First-principles data

Calculations on Al4TeSe2S [R3m] with PBE+D3(BJ) yield a conventional cell volume (hexagonal axes) of 602.3 Å³, a number of formula units Z of 3 and a volume per atom of 25.10 Å³.